Calculated properties

MS-PBEl predicts that Li7Cu (C2/m) (remark: doubtful: it includes the strain energy of another functional's geometry) has an energy relative to the Cmmm structure of 1.65 meV/atom.